DFT results

When Sr4Mg3Zn (P4/mmm) is calculated with DFT-r2SCAN, the free-carrier plasma energy without interband screening is 4.22 eV, the lowest plasmon energy is 8.86 eV, the localised surface plasmon Q factor (−ε_1/ε_2) for 633 nm light is 0.53, the fraction of incident sunlight absorbed by an opaque specimen is 34 %, the luminous transmittance T_lum for a 10 nm thin film is 39 % and the hyperbolic window width is 0.00 eV.
When Y2Zr3Si4 (No. 14) is calculated with DFT-r2SCAN, the free-carrier plasma energy without interband screening is 2.17 eV, the smallest principal Drude plasma energy ħω_p is 2.10 eV, the lowest plasmon energy is 16.44 eV, the fraction of incident sunlight absorbed by an opaque specimen is 51 %, the luminous transmittance T_lum for a 10 nm thin film is 30 % and the hyperbolic window width is 0.00 eV.
We ran DFT-r2SCAN on FeIrAl2 (No. 123) and found that its free-carrier plasma energy without interband screening is 3.25 eV, its smallest principal Drude plasma energy ħω_p is 3.06 eV, its lowest plasmon energy is 22.02 eV, its localised surface plasmon Q factor (−ε_1/ε_2) for 633 nm light is 0.00, its fraction of incident sunlight absorbed by an opaque specimen is 49 % and its luminous transmittance T_lum for a 10 nm thin film is 30 %.
We ran r2SCAN+rVV10 on Th2IrBr2 (R-3m) and found that its free-carrier plasma energy without interband screening is 2.43 eV, its smallest principal Drude plasma energy ħω_p is 0.44 eV, its lowest plasmon energy is 4.29 eV, its above-plasmon transparency window width is 0.00 eV, its fraction of incident sunlight absorbed by an opaque specimen is 66 % and its luminous transmittance T_lum for a 10 nm thin film is 63 %.